CsLiRuCl6 in #149
functional: r2SCAN+rVV10
unit cell volume: 265.6 Å³
number of formula units Z: 1

Nd2Bi2Ti3O12 in #41
functional: hybrid DFT (HSE06)
unit cell volume (Z = 4): 965.2 Å³
volume per atom: 12.70 Å³

SrYPtGa in #38
functional: r2SCAN-L
unit cell volume (Z = 2): 208.2 Å³
volume per atom: 26.02 Å³

Cs2Cd3S4 in #72
functional: DFT (r2SCAN)
unit cell volume: 2146 Å³
number of formula units Z: 8
volume per atom: 29.80 Å³

PtAu15 in P-6m2
functional: DFT (PBEsol)
unit cell volume: 270.0 Å³
number of formula units Z: 1

Rb2Mg(SO4)2·6H2O in P21/c
functional: DFT (r2SCAN)
unit cell volume: 681.4 Å³
number of atoms in the cell: 62

rock salt yttrium arsenide
functional: DFT (r2SCAN)
unit cell volume: 197.6 Å³
number of atoms in the cell: 8
volume per atom: 24.70 Å³

Au in Fm-3m
functional: DFT (PBE)
unit cell volume (4 atoms): 71.85 Å³

diamond-cubic Ge in Fd-3m
functional: SevenNet-0 (machine-learned potential)
unit cell volume: 190.2 Å³
number of atoms in the cell: 8

ordered RbBr0.5I0.5 in #166
functional: BEEF-vdW
unit cell volume (hexagonal axes, 12 atoms): 589.7 Å³

Ag2Cu2Al in Immm
functional: DFT (r2SCAN)
unit cell volume: 144.7 Å³
number of formula units Z: 2
volume per atom: 14.47 Å³

ordered BeI0.5Br1.5 in #8
functional: rev-vdW-DF2
unit cell volume (12 atoms): 339.9 Å³
volume per atom: 28.33 Å³

orthorhombic lithium magnesium nitride
functional: r2SCAN+rVV10
unit cell volume: 123.1 Å³
number of formula units Z: 4

MgCdPbHgSe4 in #82
functional: vdW-DF2
unit cell volume (Z = 2): 546.4 Å³
volume per atom: 34.15 Å³

HfNb2C2 in #15
functional: DFT (r2SCAN)
unit cell volume (Z = 4): 273.2 Å³
volume per atom: 13.66 Å³

ordered TiGe0.5Si0.5 in #51
functional: hybrid DFT (HSE06)
unit cell volume: 138.0 Å³
number of atoms in the cell: 8

Co3NiAg4Cu8 in #156
functional: EAM (force field)
unit cell volume: 212.6 Å³
number of atoms in the cell: 16
volume per atom: 13.29 Å³

TaReS2Te2 in #44
functional: DFT (PBEsol)
unit cell volume (24 atoms): 533.3 Å³
volume per atom: 22.22 Å³

Pd3CuSn2 in #123
functional: hybrid DFT (HSE06)
unit cell volume: 99.46 Å³
number of formula units Z: 1

CeMnSi in #129
functional: DFT (r2SCAN)
unit cell volume: 125.9 Å³
number of atoms in the cell: 6
volume per atom: 20.99 Å³

CdAlSbS in #160
functional: DFT (LDA)
unit cell volume (hexagonal axes): 310.5 Å³
number of formula units Z: 3

NaLi3Cu2As2 in #6
functional: PET-MAD-S 1.6 (machine-learned potential)
unit cell volume: 136.8 Å³
number of formula units Z: 1
volume per atom: 17.10 Å³

HfPt2Cu in I4/mmm
functional: DFT (r2SCAN)
unit cell volume: 123.6 Å³
number of atoms in the cell: 8

TiAsCl in #156
functional: PBE+D3(BJ)
unit cell volume: 61.19 Å³
number of atoms in the cell: 3

Cs3AuI2 in #139
functional: DFT (r2SCAN)
unit cell volume: 671.0 Å³
number of atoms in the cell: 12

Ba2MnZrS5 in #36
functional: r2SCAN+rVV10
unit cell volume: 900.0 Å³
number of formula units Z: 4

dicalcium silicide in #194
functional: DFT (PBEsol)
unit cell volume: 151.1 Å³
number of formula units Z: 2
volume per atom: 25.18 Å³

Gd3CuGeS7 in #173
functional: DFT (r2SCAN)
unit cell volume (Z = 2): 500.4 Å³
volume per atom: 20.85 Å³

ScIr2Ga2 in I4/mmm
functional: vdW-DF
unit cell volume (10 atoms): 181.7 Å³

tetragonal ZrOS in P4/nmm
functional: DFT (r2SCAN)
unit cell volume: 82.68 Å³
number of atoms in the cell: 6

Ni4SiGe3 in #6
functional: PET-OMAD-S (machine-learned potential)
unit cell volume: 102.2 Å³
number of formula units Z: 1
volume per atom: 12.78 Å³

AlMo5 in #65
functional: DFT (r2SCAN)
unit cell volume (12 atoms): 185.5 Å³